DFT results

RuAl (110) on top of fluorite-type CaF2 (110) by r2SCAN+rVV10 => metal–substrate distance 2.10 angstrom
Ir (001) on top of rock salt-type NaF (001) by r2SCAN+rVV10 => metal–substrate distance 2.28 angstrom
Ni (111) on top of Sr-ended orthorhombic perovskite-type SrHfO3 (010) by r2SCAN+rVV10 => metal–substrate distance 2.37 angstrom
AgMg (110) on top of rock salt-type TiC (110) by r2SCAN+rVV10 => metal–substrate distance 1.94 angstrom
Ru(0001) on Y2SiO5(−111) (X2 oxyorthosilicate structure) by r2SCAN+rVV10 => metal–substrate distance 2.12 angstrom
ML BiOI contacted by TaN (100) by r2SCAN+rVV10 => interlayer spacing at the contact 3.057 angstrom, contact work function 3.177 eV, E_vac(with sheet) − E_vac(without sheet) 0.799 eV
Pb (111) on top of ilmenite-type MgTiO3 (10−14) by r2SCAN+rVV10 => metal–substrate distance 2.45 angstrom
RuAl(110) on Ta-ended Ta2N(10−11) (ε-Fe2N structure) by r2SCAN+rVV10 => metal–substrate distance 1.75 angstrom
Sn(100) on Sr-ended SrZrO3(010) (orthorhombic perovskite structure) by r2SCAN+rVV10 => metal–substrate distance 2.72 angstrom
Au (111) on top of Zr-ended orthorhombic perovskite-type CaZrO3 (010) by r2SCAN+rVV10 => metal–substrate distance 2.36 angstrom
Co(0001) on AlN(10−10) (wurtzite structure) by r2SCAN+rVV10 => metal–substrate distance 2.05 angstrom
Mo (110) on top of spinel-type MgAl2O4 (001) by r2SCAN+rVV10 => metal–substrate distance 2.32 angstrom
RuAl (110) on top of FeB-type ZrSi (210) by r2SCAN+rVV10 => metal–substrate distance 1.92 angstrom
Fe (110) on top of Pb-ended tetragonal perovskite-type PbTiO3 (100) by r2SCAN+rVV10 => metal–substrate distance 2.25 angstrom
La (111) on top of tugarinovite-type MoO2 (010) by r2SCAN+rVV10 => metal–substrate distance 0.62 angstrom